| formula | symmetry | theory | energy of formation [eV/atom] | experimental value |
|---|---|---|---|---|
| HfAl4C5 | R-3m | GGA-PBEsol | 0.22 | - |
| delta-oxovanadium(V) phosphate | - | r²SCAN | -2.42 | VO(PO4) (phase not stated): formation enthalpy -2.4556 eV/atom (298 K) |
| La2FeZnN | P4/mmm | r²SCAN | -0.68 | - |
| Sc3Zn2Ga | P-3m1 | r²SCAN+SOC | -0.53 | - |